We ran r²SCAN on Be-doped Al at 700 K and found that its grain boundary segregation free energy is -0.360 eV, its lowest site segregation energy ΔE_seg is -0.645 eV and its lattice volume expansion per solute atom is -6.399 Å³.

We ran r²SCAN on K in W at 700 K and found that its grain boundary segregation free energy is -2.588 eV, its lowest site segregation energy ΔE_seg is -3.403 eV and its lattice volume expansion per solute atom is 5.230 Å³.